Simulation summary

[DFT (r2SCAN)] ZnAl2GeN4 [Pm, monoclinic]: cell volume V = 87.28 Å³, number of formula units Z = 1, volume per atom = 10.91 Å³